| compound | symmetry | case | method | remark | result | expt. |
|---|---|---|---|---|---|---|
| Ac2NiO4 | I4/mmm, tetragonal | at 300 K | r2SCAN+U | - | lattice thermal conductivity 3.1 W/(m K); isotopically pure lattice thermal conductivity 3.1 W/(m K); lattice thermal conductivity in 100 nm grains 2.3 W/(m K); lattice thermal diffusivity 1.3 mm²/s; isochoric heat capacity 2.44 MJ/(m³ K); heat capacity weighted anharmonic linewidth percent of frequency 6.2 | - |
| K3RuBr6 | P2_1/c, monoclinic | - | r2SCAN+rVV10 | - | largest spin moment within a sphere 0.79 μB; best other order less best altermagnet -1.0 meV per magnetic atom | - |
| Zr3Zn2 | P4/mmm, tetragonal | - | r²SCAN | - | shear modulus 48.7 GPa; Young's modulus 127 GPa; Poisson ratio 0.30; density 6.91 g/cm³; hydrostatic bulk modulus 108 GPa; universal anisotropy index 1.3 | Zr3Zn2 (P42/mnm): density = 6.6 g/cm³ (single crystal) |
| GaBAsSb | Pmm2 | neutral Sb-on-Ga antisite, 32-atom cell, from the pure elements | vdW-DF-C09 | doubtful: it includes the strain energy of another functional's geometry | formation energy 2.67 eV | - |
| Na2BiO3 | C2/c, monoclinic | - | r²SCAN | - | magnetic moment 0.00 μB per atom | - |
| BaSn2VCl8 | P-1, triclinic | - | r2SCAN+U+rVV10 | - | nearest neighbours (V–Cl) 2.48 Å; nearest neighbours (Sn–Cl) 2.55 Å; nearest neighbours (Ba–Cl) 3.09 Å | - |
| Ge3As2Te6 | R-3m, rhombohedral | - | r2SCAN+rVV10 | - | volume 27.2 Å³ per atom | - |
| MnP4 | Cc | Se on P's site, site 4a at 0.2 0.25 0.44 | r2SCAN with HSE06 band edges | further charges may be stable | emission width at 300 K (hole capture at charge 0) 0.30 eV | - |